Computed values

hybrid DFT (HSE06) run on orthorhombic MgCuAgI₄ [Ama2] finished: E_form = -0.79 eV/atom
DFT (r2SCAN) run on orthorhombic LaIrGa [Pnma] finished: single-crystal elastic constant C44 = 41.5 GPa, single-crystal elastic constant C55 = 22.8 GPa, single-crystal elastic constant C66 = 6.4 GPa
DFT (r2SCAN) run on WCo2Ru [P4/mmm] finished: bulk modulus K = 245 GPa
DFT (r2SCAN) run on orthorhombic LaPtSi₂ (001) [Cmcm] finished: vacuum work function = 3.82 eV
DFT (r2SCAN) run on tetragonal CdBeSe₂ [I4̄2d] finished: powder SHG coefficient = 13.0 pm/V, max. d_SHG (all polarizations parallel) = 17.7 pm/V, nonlinear optical Miller delta δM = 0.095 pm/V
DFT (r2SCAN) run on tetragonal LaSc₂Ir₂ [I4/mmm] finished: mean imaginary dielectric constant ε₂ due to interband transitions at wavelengths of 800 to 2500 nm = 33
DFT (PBEsol) run on tetragonal Sc₅Al₃N₈ [P4mm] finished: C33 = 428.4 GPa, C44 = 187.3 GPa, isotropic Poisson ratio (VRH) = 0.195
DFT (r2SCAN) run on tetragonal V₂CrRh₉ [P4/mmm] finished: μ_V = 0.13 μB, μ_Cr = 2.69 μB
r²SCAN+rVV10 run on triclinic C₂₄H₂₄N₆O₈S₂Zn [P1̄] finished: dNN(H–O) = 0.98 Å, dNN(N–H) = 1.02 Å, dNN(H–C) = 1.08 Å, first-neighbor distance r(N–N) = 1.26 Å, first-neighbor distance r(C–C) = 1.38 Å, dNN(O–S) = 1.46 Å
BEEF-vdW run on BaCuSn3 [I4mm], +1% biaxial strain in the (100) plane finished: volume = 28.5 A^3/atom
DFT (r2SCAN) run on monoclinic ZnScInTe₃ [P2₁/m] finished: r²SCAN bandgap excluding SOC = 0.56 eV
DFT (r2SCAN) run on monoclinic CoPd₆Cu [C2/m] finished: E_form = -0.02 eV/atom